Computed values

rhombohedral bismuth triselenide; optB88-vdW; computed smallest direct gap: 0.228 eV [experiment: band gap 0.28 eV (tetradymite type)]
CdRb2F2I2 (space group I4/mmm), -1% biaxial strain in the (001) plane; PBEsol+D3(BJ); computed smallest direct gap: 2.449 eV